r2SCAN predicts that InTi₃N in Pm3̄m, cubic has a Cp at 300 K of 111.0 J/(mol K), a mass-specific heat capacity at 300 K of 0.407 J/g·K and a molar electronic heat capacity Ce of 2.5 J/(mol K).
r2SCAN gives TiZr₂ in P6̄2m, hexagonal an energy above hull (E_hull) of 64 meV per atom, a cohesive energy per atom of 5.29 eV atom⁻¹, a density of states at the Fermi energy of 0.63 per eV per atom, a bare electronic specific heat coefficient γ of 4.44 mJ/(mol K²) and a calculated density of 5.92 g cm⁻³.
r2SCAN gives Pt₂Pd in I4/mmm, tetragonal an energy above hull (E_hull) of 14 meV per atom, a cohesive energy per atom of 5.17 eV atom⁻¹, a density of states at the Fermi energy of 1.55 per eV per atom, a bare electronic specific heat coefficient γ of 10.98 mJ/(mol K²), a calculated density of 18.13 g cm⁻³ and an E_form (SOC) of -0.028 eV atom⁻¹.
r2SCAN predicts that Zn₅LaCa₄ in P4/mmm, tetragonal has an energy above hull (E_hull) of 30 meV per atom, a cohesive energy per atom of 2.21 eV atom⁻¹, a density of states at the Fermi energy of 0.68 per eV per atom, a bare electronic specific heat coefficient γ of 16.0 mJ/(mol K²) and a calculated density of 4.18 g cm⁻³.
r2SCAN predicts that Zn₃Ni₄Sc₂ in Cmce, orthorhombic has an energy above hull (E_hull) of 53 meV per atom, a cohesive energy per atom of 3.82 eV atom⁻¹, a density of states at the Fermi energy of 0.52 per eV per atom, a bare electronic specific heat coefficient γ of 10.98 mJ/(mol K²) and a calculated density of 6.87 g cm⁻³.
r2SCAN predicts that In₂IrY₆ in Amm2, orthorhombic has an energy above hull (E_hull) of 44 meV per atom, a cohesive energy per atom of 4.65 eV atom⁻¹, a density of states at the Fermi energy of 0.86 per eV per atom, a bare electronic specific heat coefficient γ of 18.27 mJ/(mol K²), a calculated density of 6.28 g cm⁻³ and an E_form (SOC) of -0.582 eV atom⁻¹.
PBEsol+DMFT predicts that Ti₃YO₆ in R3, rhombohedral has a coefficient of the T-linear term in the electronic heat capacity of 20.85 mJ/(mol K²).
r2SCAN predicts that Na5Co2S5 in I4mm has an energy above hull (E_hull) of 46 meV per atom, a cohesive energy per atom of 3.43 eV atom⁻¹, a density of states at the Fermi energy of 0.19 per eV per atom, a bare electronic specific heat coefficient γ of 5.4 mJ/(mol K²) and a calculated density of 2.63 g cm⁻³.
r2SCAN gives Ga₂Pt₃Pd₂ in C2/m, monoclinic an energy above hull (E_hull) of 80 meV per atom, a cohesive energy per atom of 4.89 eV atom⁻¹, a density of states at the Fermi energy of 0.45 per eV per atom, a bare electronic specific heat coefficient γ of 7.42 mJ/(mol K²), a calculated density of 14.62 g cm⁻³ and an E_form (SOC) of -0.451 eV atom⁻¹.
PBEsol predicts that In₂MgPd₃ in P3̄m1, trigonal has an αV/3 (300 K) of 14.91 10⁻⁶/K, a Grüneisen parameter at 300 K of 2.416, an isobaric heat capacity at 300 K of 150.00 J/(mol K) and a standard entropy at 298.15 K of 240.24 J/(mol K).
r2SCAN gives Ti₂Zr₃Ge₃ in P6₃/mcm, hexagonal an energy above hull (E_hull) of 0.0 meV per atom, a cohesive energy per atom of 5.63 eV atom⁻¹, a density of states at the Fermi energy of 0.46 per eV per atom, a bare electronic specific heat coefficient γ of 8.72 mJ/(mol K²) and a calculated density of 6.72 g cm⁻³.
r2SCAN predicts that Nb3CSb in Cmcm has an energy above hull (E_hull) of 64 meV per atom, a cohesive energy per atom of 6.34 eV atom⁻¹, a density of states at the Fermi energy of 0.50 per eV per atom, a bare electronic specific heat coefficient γ of 5.85 mJ/(mol K²), a calculated density of 8.36 g cm⁻³ and an E_form (SOC) of -0.450 eV atom⁻¹.